According to DFT (PBEsol), cubic cesium rubidium selenide (CsRbSe) [F4̄3m] has a conventional cell volume of 537.9 Å³ and a number of atoms in the cell of 12.